Computed values

crystal; symmetry; case; functional; remark; result
SrCu3Zn; No. 74; -; DFT (r2SCAN); -; formation energy -0.1 eV atom⁻¹
SnPd2SbBi2; No. 8; -; DFT (PBEsol); -; average volume per atom 24 A^3/atom
NiSe2; No. 164; -; HSE06+D3(BJ); -; frequency of the lowest Γ-point optical mode (negative values denote imaginary frequencies) 145.8 cm^-1
Pr2InGe2; No. 127; -; DFT (r2SCAN); metallic, and in good metals electrons carry most of the heat; "κe (Wiedemann–Franz, 300 K) 14 W m-1 K-1; Pugh ratio (K/G) 1.78; longitudinal wave speed cL 4.02 km/s; speed of sound (transverse waves) 2.28 km/s; mean sound velocity vm 2.53 km/s; ΘD 257 K; minimum lattice thermal conductivity 0.55 W m-1 K-1"
MgAl2C2(0001) (P-3m1) deposited on Bi2Te3(0001) (R-3m); -; -; r2SCAN+rVV10; -; "ideal work of separation (W_sep) 0.43 J/m²; shortest film–substrate distance 3.00 Å"
RbSnI2Br; No. 11; -; r2SCAN+rVV10; -; "E above hull 47 meV/atom; cohesive energy of the solid 2.82 eV atom⁻¹; mass per unit volume 4.19 g/cc; E_form (SOC) -1.070 eV atom⁻¹"
hexagonal YSF; -; holes; r2SCAN + SOC; -; "300 K Seebeck coefficient when doped to 1e+18 carriers per cubic centimeter 507 uV/K; 300 K Seebeck coefficient when doped to 1e+19 carriers per cubic centimeter 314 uV/K; 300 K Seebeck coefficient when doped to 1e+20 carriers per cubic centimeter 161 uV/K; 300 K Seebeck coefficient when doped to 1e+21 carriers per cubic centimeter 47 uV/K"
FeCoAl12; No. 38; -; DFT (r2SCAN); -; "Fe-site Vzz 2.31 ×10²¹ V/m²; iron electric field gradient (EFG) asymmetry parameter 0.43; Co-site Vzz 1.79 ×10²¹ V/m²; cobalt electric field gradient (EFG) asymmetry parameter 0.26; magnitude of the Co quadrupole coupling constant 18.2 MHz; highest-frequency Co NQR line 3.86 MHz"
YNi2P2; No. 129; -; DFT (r2SCAN); -; formation energy -1.1 eV atom⁻¹
Fm-3m Au(111) on Pm-3m NdCd(110); -; -; r2SCAN+rVV10; -; "ideal work of separation (W_sep) 2.84 J/m²; shortest film–substrate distance 2.83 Å; ΔΦ (Au relative to NdCd) 1.66 eV"
Ba(OH)I·4H2O; P-1; -; r2SCAN+rVV10 and r2SCAN; -; "wavenumber of the most intense infrared band 2742 cm^-1; intensity of the strongest IR band 4321 km/mol; combined IR intensity of all vibrational modes 18550 km/mol; largest ωLO among the polar modes 3699 cm^-1"
ScTiAs; No. 129; -; DFT (r2SCAN); -; "mass per unit volume 5.20 g/cc; ΔE vs. competing phases -57 meV/atom; cohesive energy of the solid 4.98 eV atom⁻¹; total DOS at the Fermi energy 0.78 per eV per atom"
CaAu4Zn2; No. 139; -; DFT (r2SCAN); -; density of states at the Fermi level with spin-orbit coupling 0.30 per eV per atom
La2Pd5Ag; I4/mmm; -; DFT (r2SCAN); -; "volume-specific absorption cross-section σ_abs/V of a small sphere in H₂O (400–700 nm) 12 μm²/μm³; volume-specific absorption cross-section σ_abs/V of a small sphere in H₂O (700–1350 nm) 3.2 μm²/μm³"
CaMg4Zn; No. 51; -; DFT (r2SCAN); -; incompressibility 37 GPa
barysilite Pb8MnSi6O21; -; -; r2SCAN+U; -; magnetic moment per atom 0.1 μ_B/atom